Calculated properties

* tetragonal KHgPS4 (I-4, No. 82): PET-MAD-S 1.6+D3(BJ) (machine-learned potential) (remark: doubtful: it relaxed to a cell whose proportions differ from the given one's by over 8%) cell volume (14 atoms) 405.3 Å³
* trigonal In2AlBi3 (P3m1, No. 156): PBEsol cell volume 215.4 Å³, number of formula units Z 1, volume per atom 35.90 Å³
* triclinic C12H16AuS8 (P1, No. 1): r²SCAN+rVV10 cell volume 435.9 Å³, number of formula units Z 1
* HfNbC (R3m): PET-OMAD-S (machine-learned potential) cell volume (hexagonal axes) 134.5 Å³, number of atoms in the cell 9